First-principles data

[PET-OMAD-S (machine-learned potential)] ZrAsSe in C2/m: unit cell volume = 240.2 Å³, number of formula units Z = 4, volume per atom = 20.02 Å³